{"compound": "Pd3Zn4", "space_group": "Immm", "method": "r2SCAN meta-GGA", "states at the Fermi level per eV per atom of its element (Pd 4d)": 0.14, "states at the Fermi level per eV per atom of its element (Zn 3d)": 0.006}
{"compound": "Zr4C2P", "space_group": "Cmcm", "method": "r2SCAN meta-GGA", "states at the Fermi level per eV per atom of its element (Zr 4d)": 0.45, "states at the Fermi level per eV per atom of its element (C 2p)": 0.068, "states at the Fermi level per eV per atom of its element (P 3p)": 0.034}
{"compound": "CeCrGe3", "space_group": "P63/mmc", "method": "r2SCAN meta-GGA", "states at the Fermi level per eV per atom of its element (Ce 5d)": 0.19, "states at the Fermi level per eV per atom of its element (Ce 4f)": 0.58, "states at the Fermi level per eV per atom of its element (Cr 3d)": 0.42, "states at the Fermi level per eV per atom of its element (Ge 4s)": 0.023, "states at the Fermi level per eV per atom of its element (Ge 4p)": 0.13}
{"compound": "As2NNi2Sr2", "space_group": "C2/m", "method": "r2SCAN meta-GGA", "states at the Fermi level per eV per atom of its element (Sr 4d)": 0.19, "states at the Fermi level per eV per atom of its element (Ni 3d)": 0.83, "states at the Fermi level per eV per atom of its element (As 4s)": 0.030, "states at the Fermi level per eV per atom of its element (As 4p)": 0.47, "states at the Fermi level per eV per atom of its element (N 2p)": 0.69}